PET-OMat-S (machine-learned potential) predicts that Hf₂GaN (R-3m, No. 166) has a lowest optical phonon at the zone centre (negative if imaginary) of 99.63 cm⁻¹. DFT (PBEsol) predicts that Pb3Sn2S2Se3 (R3m) (-1.5% biaxial strain in the (11-20) plane, other dimensions held) has a lowest optical phonon at the zone centre (negative if imaginary) of 37.07 cm⁻¹. DFT (PBEsol) gives LaNiN (P4₂/mmc, No. 131) a lowest optical phonon at the zone centre (negative if imaginary) of 92.57 cm⁻¹. r2SCAN+D3(BJ) gives HfZr₂S₆ (P-31m, No. 162) a lowest optical phonon at the zone centre (negative if imaginary) of 61.97 cm⁻¹.